Simulation summary

According to r²SCAN, Ti2Mn2Ir2GaGe (space group P-4m2) has a modulus of the Mn atomic spin moment with SO coupling of 3.56 Bohr magnetons. According to PET-MAD-S 1.6+D3(BJ) (machine-learned potential), Ga3Al3Sb2PAs3 (space group Cm, no. 8) (-3% strain applied along the [100] axis) has a volume of 24 A^3/atom.